First-principles data

rhombohedral TlInAl2Br8 (R-3, rhombohedral)
functional: r2SCAN+rVV10
electric field gradient (EFG) Vzz at aluminum nuclei: -0.41 ×10²¹ V/m²
electric field gradient asymmetry η at the aluminum nucleus: 0.00
abs(CQ) for Al: 1.47 MHz
maximum aluminum nuclear quadrupole resonance (NQR) frequency: 0.441 MHz

tetragonal SrMn2AsP (I4mm, tetragonal)
functional: r2SCAN meta-GGA
electric field gradient (EFG) Vzz at phosphorus nuclei: -0.85 ×10²¹ V/m²
electric field gradient asymmetry η at the phosphorus nucleus: 0.00

monoclinic cobalt metaphosphate (C2/c, monoclinic)
functional: r2SCAN+U
electric field gradient (EFG) Vzz at cobalt nuclei: -9.43 ×10²¹ V/m²
electric field gradient asymmetry η at the cobalt nucleus: 0.35
abs(CQ) for Co: 95.8 MHz
maximum cobalt nuclear quadrupole resonance (NQR) frequency: 20.3 MHz
electric field gradient (EFG) Vzz at phosphorus nuclei: -7.55 ×10²¹ V/m²
electric field gradient asymmetry η at the phosphorus nucleus: 0.28

Ca2TiNi3As4 (P-4m2)
functional: r2SCAN meta-GGA
electric field gradient (EFG) Vzz at calcium nuclei: 0.23 ×10²¹ V/m²
electric field gradient asymmetry η at the calcium nucleus: 0.80
abs(CQ) for Ca: 0.228 MHz
maximum calcium nuclear quadrupole resonance (NQR) frequency: 0.045 MHz
electric field gradient (EFG) Vzz at titanium nuclei: 0.89 ×10²¹ V/m²
electric field gradient asymmetry η at the titanium nucleus: 0.00